Simulation summary

Crystal & Symmetry & Method & Remark & Result \\
\hline
Al5InSb4As2 & Cm & GGA-PBEsol & - & unit-cell volume (Z = 2) 668.1 Å³; volume per atom 27.84 Å³ \\
NiMn & R-3m & LDA & doubtful & cell volume V (hexagonal axes) 60.04 Å³; number of atoms in the cell 6; volume per atom 10.01 Å³ \\